First-principles data

## Hg4Se3S [P-43m]
TM results
calculated band gap: 0.00 eV

## tetragonal RuIr3 (110) [P4/mmm], 7.6 Å thick film
HISS results
calculated band gap: 0.00 eV

## rhombohedral MgZn3Ge2O8 [R-3m]
GW (G0W0@HSE06) results
calculated band gap: 4.55 eV

## orthorhombic NbAu5 [Cmmm], (001)-plane biaxial strain: +2%
DFT-PBEsol results
calculated band gap: 0.00 eV

## W7MoSe16 [P-6m2]
G0W0 with spin-orbit coupling results
calculated band gap: 1.33 eV

## GeHfO4 [P21/c]
DFT (r2SCAN) results
calculated band gap: 3.33 eV

## monoclinic HfSSe [C2/m]
DFT (LDA) results
calculated band gap: 0.38 eV

## La7BiTa8O8N16 [Fmm2], no spin
hybrid DFT (HSE06) results
calculated band gap: 2.19 eV

## NaReF6 [Fm-3m], (110) surface, 8.9 Å film
hybrid DFT (HSE06) results
calculated band gap: 1.29 eV

## triclinic C18H16MnN5O4 [P-1]
r2SCAN+rVV10 results
calculated band gap: 1.76 eV

## trigonal Sn2Re2Se5Te3 [P3m1], under 6 GPa
HSE12s results
calculated band gap: 0.00 eV

## cubic Ca6SnO8 [Fm-3m], under 1.5 GPa
DFT (r2SCAN) results
calculated band gap: 3.89 eV